DFT results

ScPt5In2 [I4/mmm]
functional: r²SCAN
unit cell volume (Z = 2): 267.7 Å³

monoclinic Na₂BiSbSe₄ [P2₁/c, monoclinic]
functional: r²SCAN
volume of the unit cell (Z = 4): 855.0 Å³

triclinic Ba₄Hf₃ZrS₁₂ [P1̄, triclinic]
functional: PBEsol
unit cell volume: 478.4 Å³
number of formula units Z: 1

Sr3CaRh4Sn4 [I4mm]
functional: r2SCAN+D3(BJ)-ATM
unit cell volume: 596.8 Å³
number of formula units Z: 2
volume per atom: 24.87 Å³

tetragonal Pd₆PbTe₂ [I4mm, tetragonal]
functional: r²SCAN
cell volume V (18 atoms): 349.4 Å³
volume per atom: 19.41 Å³

Ni7Au2 [P-62m]
functional: r²SCAN
unit cell volume (9 atoms): 112.5 Å³

orthorhombic Ti₆Cd₂Cu [Fmmm, orthorhombic]
functional: r²SCAN
cell volume V (Z = 4): 617.5 Å³

hcp holmium
functional: B3LYP
unit cell volume (2 atoms): 64.84 Å³

trigonal GaAlN₂ [P3m1, trigonal]
functional: r²SCAN
unit-cell volume: 44.32 Å³
number of formula units Z: 1
volume per atom: 11.08 Å³

cubic Sn₃PbTe₄ [Pm3̄m, cubic]
functional: SCAN
unit cell volume: 258.8 Å³
number of formula units Z: 1

monoclinic BaCo₂Sn₄O₁₁ [C2/c, monoclinic]
functional: r2SCAN+U
cell volume (Z = 4): 909.4 Å³

B3 aluminum monophosphide
functional: PET-MAD-S 1.6 (machine-learned potential)
volume of the unit cell: 164.2 Å³
number of atoms in the cell: 8